Calculated properties

Compound	Space group	Case	Method	Remark	Result
Sr3In2P4	Pnnm	P vacancy defect, Wyckoff site 4g, x = 0.24, y = 0.57, z = 0	HSE06	-	(+/0) charge transition level above the VBM 0.94 eV; (+/0) charge transition level below the CBM 0.39 eV; (0/-) charge transition level above the VBM 1.10 eV; (0/-) charge transition level below the CBM 0.23 eV
AlVO4	I-4	O vacancy defect	DD-RSH-CAM	further charges may be stable	(2+/+) charge transition level above the VBM 0.87 eV; (2+/+) charge transition level below the CBM 7.46 eV; (+/0) charge transition level above the VBM 5.96 eV; (+/0) charge transition level below the CBM 2.37 eV; (0/-) charge transition level above the VBM 6.13 eV; (0/-) charge transition level below the CBM 2.20 eV